Computed values

Task: estimate the r²SCAN+rVV10 result for Ba7AgGa5Se15 [P31c].
Answer: average volume of silver atoms by Bader partitioning 24.4 Å³, average volume of barium atoms by Bader partitioning 28.1 Å³, average volume of gallium atoms by Bader partitioning 13.8 Å³ and average volume of selenium atoms by Bader partitioning 34.8 Å³

Q: What does r²SCAN+rVV10 give for Mg24Zn7MoTe32 [P-42m]?
A: The mean atomic volume is 32.2 Å^3/atom.

Q: What does r2SCAN meta-GGA give for pyrochlore lutetium dititanate [Fd-3m, #227]?
A: The conduction-band effective mass is 1.40 m_e.

Q: What does r2SCAN meta-GGA give for cubic CrRh3(111) [Pm-3m, #221] (outermost layer CrRh3, subsurface CrRh3)?
A: The WF is 4.83 eV.